Calculated properties

We ran DFT-r2SCAN on Ni6B (Ccce) and found that its total magnetic moment is 2.28 μB per formula unit. We ran HSE06+D3 on LiKTe (Pnma) and found that its magnetic moment per formula unit is 0.00 μB. When pyrite-type SnO2 (Pa-3) is calculated with r2SCAN+rVV10, the total magnetization per formula unit is 0.00 μ_B. We ran r2SCAN+U on CdCuO2 (P2/c) and found that its total spin moment is 0.11 μB per formula unit. We ran PBE+U on Li8NiO5F (P63) and found that its total magnetic moment is 0.00 μB/formula unit. When CrVO2Cl2 (Pmm2) is calculated with rev-vdW-DF2, the net moment per formula unit is 5.00 μB. When MnO(OH) (manganese oxyhydroxide) (Pmn21) is calculated with r2SCAN+rVV10, the net moment per formula unit is 0.00 μB. When K2Be5P4 (Cm) is calculated with DFT-r2SCAN, the total magnetic moment per formula unit is 0.00 μB. When TlPo2O6 (Immm) is calculated with DFT-r2SCAN, the net moment per formula unit is 0.00 μB. When Sb4Cl13F7 (P1) is calculated with r2SCAN+D4, the magnetic moment is 0.00 μB per formula unit. When Tl2SrAs2O7 (C2) is calculated with DFT-r2SCAN, the magnetic moment is 0.00 μB per formula unit. When beta-magnesium arsenide is calculated with DFT-HSE06, the net magnetic moment is 0.00 μB per formula unit.